First-principles data

With PBE, we obtain for Ge1 O3 Sr1 (space group No. 155) a volume of the conventional unit cell (hexagonal axes, Z = 6) of 395.3 Å³ and a volume per atom of 13.18 Å³.
Calculations on Fe10 Si1 Sn1 (space group No. 12) with MACE-MPA-0 (machine-learned potential) yield a volume of the conventional unit cell of 295.4 Å³ and a number of formula units Z of 2.
Calculations on Cu2 Se8 Sn3 Tl2 (space group No. 12) with r2SCAN yield a volume of the conventional unit cell of 858.0 Å³ and a number of atoms in the cell of 30.
Calculations on corundum-type Ti2O3 (space group No. 167) with PET-OMat-S (machine-learned potential) yield a volume of the conventional unit cell (hexagonal axes, Z = 6) of 317.7 Å³.
Calculations on Cu1 S1 Te1 Y1 (space group No. 166) with r2SCAN yield a volume of the conventional unit cell (hexagonal axes) of 568.2 Å³ and a number of atoms in the cell of 24.
With r2SCAN+D3(BJ), we obtain for GaAlTe3 (space group Cmc21) a volume of the conventional unit cell of 585.3 Å³, a number of atoms in the cell of 20 and a volume per atom of 29.26 Å³.
With PBEsol, we obtain for GaAlP2 (space group P-4m2) a volume of the conventional unit cell (4 atoms) of 81.03 Å³.
With r2SCAN, we obtain for SnSe2 (space group Fd-3m) a volume of the conventional unit cell of 1308 Å³ and a number of atoms in the cell of 48.
With r2SCAN, we obtain for In1 N2 Sc1 (space group No. 26) a volume of the conventional unit cell of 120.1 Å³, a number of formula units Z of 2 and a volume per atom of 15.01 Å³.
With r2SCAN, we obtain for rock-salt YP a volume of the conventional unit cell of 183.5 Å³, a number of formula units Z of 4 and a volume per atom of 22.94 Å³.
Calculations on C8 Mg1 Sr3 (space group No. 8) with r2SCAN yield a volume of the conventional unit cell (24 atoms) of 425.0 Å³ and a volume per atom of 17.71 Å³.
With HSE06, we obtain for Ru4 Sc3 V1 (space group No. 123) a volume of the conventional unit cell (8 atoms) of 122.9 Å³.